Calculated properties

Formula & Symmetry & Case & Theory & Remark & Result \\
\hline
TiHf$_{6}$ScN$_{10}$ & No. 2 & - & r²SCAN & - & average volume per atom 12 Å³ per atom \\
MnAgLiCl$_{4}$ & No. 74 & - & r²SCAN+U & - & shortest Mn–Cl bond length 2.51 Å; shortest Ag–Cl bond length 2.52 Å; shortest Li–Cl bond length 2.54 Å \\
CoSbF$_{6}$ & No. 123 & - & r²SCAN+U+rVV10 & - & ΔH$_{f}$ -2.1 eV per atom \\
Cu$_{2}$La$_{2}$O$_{2}$TeS & No. 99 & La vacancy defect (VLa), 1a site at x = 0, y = 0, z = 0, growth conditions giving the lowest defect formation energy & r²SCAN with HSE06 band edges & further charges may be stable & formation energy (E$_{F}$ = E$_{g}$/2) 0.19 eV \\